Calculated properties

With hybrid DFT (HSE06), we obtain for Cs2KRbSe2 (space group P-4m2) a volume of 46.1 Å³ per atom.
Calculations on RbCaPbF₇ (space group #63) with r2SCAN shifted to the HSE06 gap yield a refractive index at long wavelengths of 1.49, an electronic permittivity of 2.23, a refractive index at 589 nm of 1.51, a birefringence at long wavelengths of 0.027, a birefringence at 589 nm of 0.032 and a Abbe number of 50.